With DFT (r2SCAN), we obtain for orthorhombic Cs2Au3Bi4 [Fmmm] a unit cell volume of 1345 Å³, a number of atoms in the cell of 36 and a volume per atom of 37.37 Å³. Calculations on trigonal ordered K0.5Na0.5Br [P-3m1] with PET-OMAD-S (machine-learned potential) yield a unit cell volume of 121.5 Å³, a number of atoms in the cell of 4 and a volume per atom of 30.38 Å³. Calculations on orthorhombic Pd2Zn [Pnma] with DFT (r2SCAN) yield a unit cell volume of 172.2 Å³ and a number of formula units Z of 4. Calculations on WNb2S2Se2Te2 [P3m1] with rVV10 yield a unit cell volume (18 atoms) of 421.5 Å³. Calculations on cubic TiTaWGa [F-43m] with SCAN+rVV10 yield a unit cell volume of 253.9 Å³, a number of formula units Z of 4 and a volume per atom of 15.87 Å³. Calculations on Fe4Co3Ga [R-3m] with DFT (r2SCAN) yield a unit cell volume (hexagonal axes) of 277.9 Å³ and a number of atoms in the cell of 24. With DFT (r2SCAN), we obtain for trigonal Sc3PtZn2 [P-3m1] a unit cell volume of 108.3 Å³ and a number of formula units Z of 1. With DFT (r2SCAN), we obtain for rhombohedral MgMn2SnO6 [R3] a unit cell volume (hexagonal axes, 30 atoms) of 321.9 Å³. With DFT (PBEsol), we obtain for monoclinic PNO [Cc] a unit cell volume of 152.6 Å³ and a number of atoms in the cell of 12. Calculations on hexagonal SnTaSe2 [P-6m2] with DFT (r2SCAN) yield a unit cell volume of 94.72 Å³, a number of atoms in the cell of 4 and a volume per atom of 23.68 Å³. Calculations on cubic V2Ni21C6 [Fm-3m] with DFT (PBE) yield a unit cell volume of 1107 Å³ and a number of formula units Z of 4. With hybrid DFT (HSE06), we obtain for tetragonal Ta2W2Cu [I4/mmm] a unit cell volume of 159.9 Å³ and a number of atoms in the cell of 10. With DFT (r2SCAN), we obtain for tetragonal CsIn2NbTe4 [I-42m] a unit cell volume (16 atoms) of 635.5 Å³. Calculations on orthorhombic YSn2 [Cmcm] with PET-MAD-S 1.6 (machine-learned potential) yield a unit cell volume (12 atoms) of 315.6 Å³. Calculations on monoclinic In3GaAlAsSb4 [Pm] with DFT (r2SCAN) yield a unit cell volume of 630.3 Å³ and a number of atoms in the cell of 20. Calculations on triclinic InGa6TcSi8O28 [P1] with DFT (r2SCAN) yield a unit cell volume (44 atoms) of 485.8 Å³.